DFT results

HISS predicts that MoGeSi (space group I4mm) has a volume of the unit cell of 82.92 Å³ and a number of formula units Z of 2.

r2SCAN+rVV10 gives Cs2MnF4 (space group I4/mmm) (remark: not the ground state) a volume of the unit cell (Z = 2) of 268.8 Å³.